Simulation summary

Within r2SCAN meta-GGA, RaNd2BeO5 [I4/mcm] is found to have a unit cell volume (Z = 4) of 497.5 Å³.
Within GFN1-xTB (tight binding), Ge5Si3 [Cm, monoclinic] is found to have a cell volume of 374.9 Å³, a number of formula units Z of 2 and a volume per atom of 23.43 Å³.